Calculated properties

Calculations on LiCa2YMg2S6 (C2/m) with r2SCAN+rVV10 yield a volume of the conventional unit cell of 479.8 Å³ and a number of formula units Z of 2.